Simulation summary

monoclinic Ba2Mg2MnF10 (C2/m, monoclinic) by r²SCAN+U (remark: without LO-TO splitting) → highest zone-center phonon 523 cm-1
Sc4Ag2ZnGa (R-3m) by DFT (PBEsol) (remark: without LO-TO splitting) → highest zone-center phonon 211 cm-1